Computed values

According to r2SCAN+D3(BJ), TiV2NbO8 (#65) (remark: another spin order may be lower) has a net magnetic moment per formula unit of 3.0 μB.
At the r2SCAN level, CaP (P-62m) shows a net magnetic moment per formula unit of 0.00 μB.
At the r2SCAN level, MoFe3B4 (#2) (remark: another spin order may be lower) shows a net magnetic moment per formula unit of 7.35 μB.
According to HSE06+D3, CdZn4O5 (#82) has a net magnetic moment per formula unit of 0.00 μB.
According to vdW-DF2, SmCrO3 (Pnma) (remark: in its own antiferromagnetic order; 4f moments left out) has a net magnetic moment per formula unit of 0.00 μB.
At the optB86b-vdW level, D019 Fe3Ga shows a net magnetic moment per formula unit of 6.29 μB.
According to r2SCAN, Sc2GeN2 (P4/nmm) has a net magnetic moment per formula unit of 0.00 μB.
At the r2SCAN level, Y3TcO7 (#20) shows a net magnetic moment per formula unit of 0.00 μB.
At the AM05 level, Ni3Cu (Pmmm) shows a net magnetic moment per formula unit of 1.46 μB.
According to revPBE, FeCo3Si4 (#146) (remark: other calculations of this phase find no net moment) has a net magnetic moment per formula unit of 0.92 μB.
At the r2SCAN level, SrCu11Cd6AlGe5Te24 (#1) shows a net magnetic moment per formula unit of 0.00 μB.
At the r2SCAN level, NaPbScF6 (C2/c) shows a net magnetic moment per formula unit of 0.00 μB.